Calculated properties

r2SCAN predicts that Cd₅S₂Se₃ (Imm2) has a ρ of 5.229 g/cc, an average nearest-neighbor distance ⟨dNN⟩ of 2.579 Å, a unit-cell parameter a of 4.264 Å, a cell length b of 21.33 Å, a c of 6.027 Å and an average Cd-site bond length (4 nearest neighbors) of 2.612 Å.

r2SCAN predicts that YTaC₂ (Pnma) has an average Bader volume per Y atom of 13.3 Å³, an average Bader volume per Ta atom of 12.2 Å³ and an average Bader volume per C atom of 15.0 Å³.

r2SCAN gives Tl6TeO12 (R-3) (remark: may be too low, without LO-TO splitting) a phonon cutoff frequency of 695 1/cm.

r2SCAN predicts that TiNb₂C₃ (C2/m) has an elastic constant C44 of 228 GPa, an elastic constant C55 of 229 GPa, an elastic constant C66 of 210 GPa, an elastic constant C15 of -31.2 GPa, an elastic constant C25 of 31.1 GPa and an elastic constant C35 of -0.9 GPa.